DFT results

orthorhombic Cd9Au2PtPd6 (Cmmm, No. 65) was studied in r²SCAN, where its volume of the unit cell (36 atoms) equals 623.9 Å³.
Within r²SCAN, La4Zn4Si3Ge (C2) is found to have a volume of the unit cell of 541.1 Å³ and a number of formula units Z of 2.
tetragonal ScAgTe2 (P-4m2, No. 115) was studied in r²SCAN, where its volume of the unit cell (4 atoms) equals 136.0 Å³.
tetragonal zirconium titanate (P-4m2, No. 115) was studied in PBEsol, where its volume of the unit cell (6 atoms) equals 62.35 Å³.
L12 zirconium trialuminide was studied in HSE06, where its volume of the unit cell (4 atoms) equals 68.16 Å³ and its volume per atom equals 17.04 Å³.
Within r²SCAN-L, hexagonal trinickel silicide (P63/mmc, No. 194) is found to have a volume of the unit cell of 84.88 Å³ and a number of atoms in the cell of 8.
VP4 (C2/c) was studied in r²SCAN, where its volume of the unit cell equals 652.8 Å³ and its number of atoms in the cell equals 40.
PdAuSn4 (P4/mmm) was studied in PBEsol, where its volume of the unit cell equals 141.4 Å³ and its number of formula units Z equals 1.
Within r²SCAN, orthorhombic AlGdSrO4 (Cmcm, No. 63) is found to have a volume of the unit cell (28 atoms) of 336.8 Å³.
orthorhombic CuPd2Pt (Cmcm, No. 63) was studied in PBEsol, where its volume of the unit cell equals 223.6 Å³, its number of formula units Z equals 4 and its volume per atom equals 13.97 Å³.
Within r²SCAN, triclinic Mo6CaLi2Se8 (P-1, No. 2) is found to have a volume of the unit cell (Z = 1) of 337.6 Å³.
Within SevenNet-0 (machine-learned potential), tetragonal CuRbCs4O2Te (P4/mmm, No. 123) is found to have a volume of the unit cell of 339.1 Å³ and a number of atoms in the cell of 9.
Within PET-OMat-S (machine-learned potential), monoclinic GeSi3O8 (C2, No. 5) is found to have a volume of the unit cell of 368.0 Å³ and a number of formula units Z of 2.
Nowotny–Juza CdLiP was studied in vdW-DF-cx, where its volume of the unit cell (Z = 4) equals 223.8 Å³ and its volume per atom equals 18.65 Å³.
trigonal Al2InNAs2 (P3m1, No. 156) was studied in PBEsol, where its volume of the unit cell equals 120.6 Å³ and its number of formula units Z equals 1.
monoclinic Ba6O5Se (C2/m, No. 12) was studied in r²SCAN, where its volume of the unit cell (24 atoms) equals 570.7 Å³.